First-principles data

Q: What does HSE06 give for the S 2p3/2 core level of wurtzstannite Cu₂CdGeS₄?
A: The EB measured from E_VBM is 161.35 eV.

Task: estimate the HSE06 result for the O 1s core level of Bi₂SiO₅ [No. 36].
Answer: EB measured from E_VBM 527.34 eV